Calculated properties

When hexagonal Au2Y2Te (P-6m2) is calculated with r2SCAN, the lowest zone-centre optic mode frequency (negative when imaginary) is 40.29 cm⁻¹.